Computed values

Pt(001) coating on Sr2TiO4(001); r2SCAN+rVV10 (remark: this method failed a lab check: a work of adhesion's change between two substrates); ideal work of separation: 1.49 J/m²; work of adhesion (limited to the metal's work of cohesion): 1.49 J/m²; Young contact angle θ_Y: 114 °
TiN(001) on InTaO4(−111) (wolframite structure); r2SCAN+rVV10 (remark: this method failed a lab check: a work of adhesion's change between two substrates); ideal work of separation: 1.65 J/m²; work of adhesion (limited to the metal's work of cohesion): 1.65 J/m²; Young contact angle θ_Y: 94 °
W(110) coating on Nb2C(0001); r2SCAN+rVV10; ideal work of separation: 5.67 J/m²; work of adhesion (limited to the metal's work of cohesion): 5.67 J/m²; Young contact angle θ_Y: 63.3 °; separation between the metal and substrate slabs: 2.41 angstrom
film of ScSi(001) [Cmcm] on ZrGeO4(001) [I41/a]; r2SCAN+rVV10 (remark: this method failed a lab check: work of separation); ideal work of separation: 1.77 J/m²
film of NiAl(110) [Pm-3m] on V2Se9(110) [C2/c]; r2SCAN+rVV10 (remark: this method failed a lab check: work of separation); ideal work of separation: 1.14 J/m²
film of In(110) [I4/mmm] on Th(100) [Fm-3m]; r2SCAN+rVV10; ideal work of separation: 2.14 J/m²; d_min (film–substrate): 3.24 angstrom; contact potential difference Φ(film) − Φ(substrate): 0.499 eV
Fm-3m CeO2(110) on I-42d CuAlSe2(110); r2SCAN+rVV10; ideal work of separation: 1.76 J/m²; d_min (film–substrate): 1.75 angstrom; dipole potential step across the interface: -1.90 eV
BL NiGa2S4; r2SCAN+rVV10 (remark: this method failed a lab check: work of separation); W_sep: 0.264 J/m²
film of ScAl3C3(0001) [P63/mmc] on Cu2O(111) [Pn-3m]; r2SCAN+rVV10; ideal work of separation: 2.86 J/m²; d_min (film–substrate): 1.93 angstrom
Im-3m W(100) on Pmn21 Cu2CdSiS4(110); r2SCAN+rVV10 (remark: this method failed a lab check: work of separation); ideal work of separation: 2.73 J/m²
film of MnO2(100) [P42/mnm] on CaS(100) [Fm-3m]; r2SCAN+rVV10; ideal work of separation: 0.56 J/m²; d_min (film–substrate): 2.42 angstrom; dipole potential step across the interface: 2.05 eV
film of Ca2Sn(001) [Pnma] on Ta3N5(001) [Cmcm]; r2SCAN+rVV10; ideal work of separation: 1.80 J/m²; d_min (film–substrate): 2.32 angstrom; dipole potential step across the interface: -0.378 eV
film of SnS(100) [Pnma] on MoTe2(0001) [P63/mmc]; r2SCAN+rVV10; ideal work of separation: 0.391 J/m²; d_min (film–substrate): 3.58 angstrom; dipole potential step across the interface: -0.0521 eV
film of FePt(100) [P4/mmm] on HgCdTe2(100) [P-4m2] [zincblende (110)]; r2SCAN+rVV10 (remark: this method failed a lab check: work of separation); ideal work of separation: 1.99 J/m²
film of MgO(100) [Fm-3m] on Mg2NF(001) [I41/amd]; r2SCAN+rVV10; ideal work of separation: 1.93 J/m²; d_min (film–substrate): 2.05 angstrom; dipole potential step across the interface: -0.117 eV
Ir(111) coating on ScN(001); r2SCAN+rVV10 (remark: this method failed its lab check); ideal work of separation: 2.33 J/m²; work of adhesion (limited to the metal's work of cohesion): 2.33 J/m²; Young contact angle θ_Y: 102 °
Pbca HfO2(001) on P63mc ZnO(10-10); r2SCAN+rVV10; ideal work of separation: 1.67 J/m²; d_min (film–substrate): 1.95 angstrom; dipole potential step across the interface: 0.41 eV
film of BaAgSb(10-10) [P63/mmc] on BaSnO3(100) [Pm-3m]; r2SCAN+rVV10; ideal work of separation: 0.895 J/m²; d_min (film–substrate): 2.42 angstrom; dipole potential step across the interface: -0.349 eV
film of LiBr(100) [Fm-3m] on ThOS(001) [P4/nmm]; r2SCAN+rVV10; ideal work of separation: 0.799 J/m²; d_min (film–substrate): 2.41 angstrom; dipole potential step across the interface: -0.827 eV
film of InGaN2(100) [Pmc21] [wurtzite (11-20)] on LaSF(001) [P4/nmm]; r2SCAN+rVV10; ideal work of separation: 1.97 J/m²; d_min (film–substrate): 2.32 angstrom; dipole potential step across the interface: 0.07 eV
film of NbIr(110) [P4/mmm] on Cu(100) [Fm-3m]; r2SCAN+rVV10; ideal work of separation: 3.98 J/m²; d_min (film–substrate): 2.49 angstrom; contact potential difference Φ(film) − Φ(substrate): 0.07 eV
film of Co2Si(001) [Pnma] on BiTaO4(010) [Pnna]; r2SCAN+rVV10 (remark: this method failed a lab check: work of separation); ideal work of separation: 1.09 J/m²
film of Li(110) [Im-3m] on TiH2(101) [I4/mmm]; r2SCAN+rVV10; ideal work of separation: 1.52 J/m²; d_min (film–substrate): 1.81 angstrom; contact potential difference Φ(film) − Φ(substrate): -0.850 eV
film of Hf3Si2(100) [P4/mbm] on WC(10-11) [P-6m2]; r2SCAN+rVV10; ideal work of separation: 4.31 J/m²; d_min (film–substrate): 2.08 angstrom; contact potential difference Φ(film) − Φ(substrate): -0.743 eV